First-principles data

crystal	symmetry	case	method	binding energy below the valence band edge [eV]
beta-GaSe	P63/mmc	Se 3d5/2 core level	HSE06	53.49
InGaO₃	R3̄	Ga 2p3/2 core-level photoemission	HSE06	1111.55